DFT results

crystal & space group & theory & result \\
\hline
Gd$_{4}$Na$_{5}$Si$_{4}$O$_{16}$F & I$\bar{4}$ & r²SCAN & electron density-of-states effective mass 48 m0; effective density of states in the conduction band at 300 K 8.4e+21 per cm³; energy offset of the next same-spin conduction band 0.00 eV; effective hole mass 12 m0; DOS effective mass m*$_{DOS}$ (holes) 13 m0; effective density of states in the valence band at 300 K 1.1e+21 per cm³ \\
rubidium thallium indium oxide Rb$_{2}$TlInO$_{4}$ & P2/m & r²SCAN & electron density-of-states effective mass 0.31 m0; effective density of states in the conduction band at 300 K 4.4e+18 per cm³; energy distance from the lowest conduction band to the next 3.16 eV; effective hole mass 2.0 m0; DOS effective mass m*$_{DOS}$ (holes) 3.1 m0; effective density of states in the valence band at 300 K 1.4e+20 per cm³ \\
sodium manganese rhodium sulfide Na$_{2}$MnRh$_{2}$S$_{6}$ & C2/m & r²SCAN & electron density-of-states effective mass 7.7 m0; effective density of states in the conduction band at 300 K 5.3e+20 per cm³; energy offset of the next same-spin conduction band 0.09 eV; effective hole mass 1.3 m0; DOS effective mass m*$_{DOS}$ (holes) 1.5 m0; effective density of states in the valence band at 300 K 4.6e+19 per cm³ \\
cadmium cobalt oxide Cd$_{2}$CoO$_{4}$ & P2$_{1}$/c & r²SCAN+U & electron density-of-states effective mass 2.4 m0; effective density of states in the conduction band at 300 K 9.4e+19 per cm³; energy offset of the next same-spin conduction band 0.00 eV; effective hole mass 2.9 m0; DOS effective mass m*$_{DOS}$ (holes) 3.4 m0; effective density of states in the valence band at 300 K 1.6e+20 per cm³ \\
PaTlOS$_{2}$ & P4/mmm & r²SCAN & electron density-of-states effective mass 3.1 m0; effective density of states in the conduction band at 300 K 1.4e+20 per cm³; energy distance from the lowest conduction band to the next 0.00 eV; effective hole mass 0.68 m0; DOS effective mass m*$_{DOS}$ (holes) 2.2 m0; effective density of states in the valence band at 300 K 8.2e+19 per cm³ \\
Mo2Se3S & P-6m2 & r²SCAN+rVV10 & electron density-of-states effective mass 1.2 m0; effective density of states in the conduction band at 300 K 3.3e+19 per cm³; energy distance from the lowest conduction band to the next 0.89 eV; effective hole mass 0.97 m0; DOS effective mass m*$_{DOS}$ (holes) 0.91 m0; effective density of states in the valence band at 300 K 2.2e+19 per cm³ \\
TlCaCrCl6 & P-31c, no. 163 & r²SCAN+U+rVV10 & electron density-of-states effective mass 6.3 m0; effective density of states in the conduction band at 300 K 4e+20 per cm³; energy offset of the next same-spin conduction band 0.00 eV; effective hole mass 0.74 m0; DOS effective mass m*$_{DOS}$ (holes) 0.71 m0; effective density of states in the valence band at 300 K 1.5e+19 per cm³ \\
dimagnesium titanate & Pbam & r²SCAN & electron density-of-states effective mass 8.8 m0; effective density of states in the conduction band at 300 K 6.5e+20 per cm³; energy distance from the lowest conduction band to the next 0.00 eV; effective hole mass 1.1 m0; DOS effective mass m*$_{DOS}$ (holes) 1.2 m0; effective density of states in the valence band at 300 K 3.4e+19 per cm³ \\
C$_{4}$H$_{4}$N$_{6}$O$_{7}$ & P$\bar{1}$ & r²SCAN+rVV10 & electron density-of-states effective mass 9.8 m0; effective density of states in the conduction band at 300 K 7.7e+20 per cm³; energy distance from the lowest conduction band to the next 0.00 eV; DOS effective mass m*$_{DOS}$ (holes) 20 m0; effective density of states in the valence band at 300 K 2.3e+21 per cm³; E(VB) − E(VB−1) 0.01 eV \\
C$_{28}$H$_{24}$HgN$_{2}$O$_{2}$S$_{2}$ & P$\bar{1}$ & r²SCAN+rVV10 & electron density-of-states effective mass 9.5 m0; effective density of states in the conduction band at 300 K 7.4e+20 per cm³; energy distance from the lowest conduction band to the next 0.30 eV; effective hole mass 11 m0; DOS effective mass m*$_{DOS}$ (holes) 9.5 m0; effective density of states in the valence band at 300 K 7.4e+20 per cm³ \\
C$_{12}$H$_{12}$Cl$_{4}$N$_{2}$O$_{4}$ & C2/c & r²SCAN+rVV10 & electron density-of-states effective mass 17 m0; effective density of states in the conduction band at 300 K 1.8e+21 per cm³; energy distance from the lowest conduction band to the next 0.00 eV; effective hole mass 5.8 m0; DOS effective mass m*$_{DOS}$ (holes) 6.7 m0; effective density of states in the valence band at 300 K 4.3e+20 per cm³ \\
Cs5AgPoO2 & P4/mmm & r²SCAN+rVV10 & electron density-of-states effective mass 0.64 m0; effective density of states in the conduction band at 300 K 1.3e+19 per cm³; energy distance from the lowest conduction band to the next 1.15 eV; effective hole mass 2.0 m0; DOS effective mass m*$_{DOS}$ (holes) 6.7 m0; effective density of states in the valence band at 300 K 4.3e+20 per cm³ \\
C$_{11}$H$_{10}$Br$_{2}$O$_{2}$ & P$\bar{1}$ & r²SCAN+rVV10 & electron density-of-states effective mass 6.4 m0; effective density of states in the conduction band at 300 K 4.1e+20 per cm³; energy distance from the lowest conduction band to the next 0.10 eV; effective hole mass 9.8 m0; DOS effective mass m*$_{DOS}$ (holes) 9.3 m0; effective density of states in the valence band at 300 K 7.1e+20 per cm³ \\
scandium niobium oxide Sc$_{11}$Nb$_{3}$O$_{24}$ & P1 & r²SCAN & electron density-of-states effective mass 7.5 m0; effective density of states in the conduction band at 300 K 5.1e+20 per cm³; energy distance from the lowest conduction band to the next 0.01 eV; effective hole mass 3.7 m0; DOS effective mass m*$_{DOS}$ (holes) 4.1 m0; effective density of states in the valence band at 300 K 2.1e+20 per cm³ \\
potassium silver hafnium sulfide K$_{2}$Ag$_{2}$HfS$_{4}$ & C222 & r²SCAN+rVV10 & electron density-of-states effective mass 0.41 m0; effective density of states in the conduction band at 300 K 6.5e+18 per cm³; energy distance from the lowest conduction band to the next 0.83 eV; effective hole mass 0.91 m0; DOS effective mass m*$_{DOS}$ (holes) 2.5 m0; effective density of states in the valence band at 300 K 9.8e+19 per cm³ \\
titanium(IV) pyrophosphate & P2$_{1}$/c & r²SCAN & electron density-of-states effective mass 6.5 m0; effective density of states in the conduction band at 300 K 4.1e+20 per cm³; energy distance from the lowest conduction band to the next 0.00 eV; effective hole mass 6.1 m0; DOS effective mass m*$_{DOS}$ (holes) 6.4 m0; effective density of states in the valence band at 300 K 4.1e+20 per cm³ \\
Na2InCrSe4 & P2/m & r²SCAN & electron density-of-states effective mass 1.0 m0; effective density of states in the conduction band at 300 K 2.6e+19 per cm³; energy offset of the next same-spin conduction band 0.35 eV; effective hole mass 0.84 m0; DOS effective mass m*$_{DOS}$ (holes) 2.5 m0; effective density of states in the valence band at 300 K 9.6e+19 per cm³ \\
PbB12H12 & P31c & r²SCAN & electron density-of-states effective mass 2.0 m0; effective density of states in the conduction band at 300 K 7.2e+19 per cm³; energy distance from the lowest conduction band to the next 0.21 eV; effective hole mass 4.0 m0; DOS effective mass m*$_{DOS}$ (holes) 3.9 m0; effective density of states in the valence band at 300 K 1.9e+20 per cm³ \\
IrRb$_{2}$Br$_{4}$F$_{2}$ & I4/mmm & r²SCAN+rVV10 & electron density-of-states effective mass 5.1 m0; effective density of states in the conduction band at 300 K 2.9e+20 per cm³; energy offset of the next same-spin conduction band 1.39 eV; E$_{CBM}$(opposite spin) − E$_{CBM}$ 1.23 eV; effective hole mass 5.5 m0; DOS effective mass m*$_{DOS}$ (holes) 3.4 m0 \\
Sm2TbYN4 & P2/m & r²SCAN & electron density-of-states effective mass 0.50 m0; effective density of states in the conduction band at 300 K 8.9e+18 per cm³; energy distance from the lowest conduction band to the next 0.00 eV; effective hole mass 0.49 m0; DOS effective mass m*$_{DOS}$ (holes) 1.1 m0; effective density of states in the valence band at 300 K 2.8e+19 per cm³ \\
chromium(III) arsenate & Cmmm & r²SCAN+U & electron density-of-states effective mass 0.67 m0; effective density of states in the conduction band at 300 K 1.4e+19 per cm³; energy offset of the next same-spin conduction band 1.45 eV; effective hole mass 2.5 m0; DOS effective mass m*$_{DOS}$ (holes) 2.3 m0; effective density of states in the valence band at 300 K 8.8e+19 per cm³ \\
silver osmium fluoride Ag$_{3}$OsF$_{8}$ & P2 & r²SCAN+rVV10 & electron density-of-states effective mass 20 m0; effective density of states in the conduction band at 300 K 2.2e+21 per cm³; energy offset of the next same-spin conduction band 0.06 eV; effective hole mass 1.3 m0; DOS effective mass m*$_{DOS}$ (holes) 2.3 m0; effective density of states in the valence band at 300 K 8.8e+19 per cm³ \\
CH$_{6}$N$_{5}$NaO$_{3}$ & C2/c & r²SCAN+rVV10 & electron density-of-states effective mass 6.1 m0; effective density of states in the conduction band at 300 K 3.8e+20 per cm³; energy distance from the lowest conduction band to the next 0.02 eV; effective hole mass 7.2 m0; DOS effective mass m*$_{DOS}$ (holes) 6.2 m0; effective density of states in the valence band at 300 K 3.9e+20 per cm³ \\
sodium iridium silver hydride Na$_{2}$IrAgH$_{6}$ & P$\bar{3}$m1 & r²SCAN & electron density-of-states effective mass 1.2 m0; effective density of states in the conduction band at 300 K 3.1e+19 per cm³; energy distance from the lowest conduction band to the next 1.62 eV; effective hole mass 1.5 m0; DOS effective mass m*$_{DOS}$ (holes) 2.6 m0; effective density of states in the valence band at 300 K 1.1e+20 per cm³ \\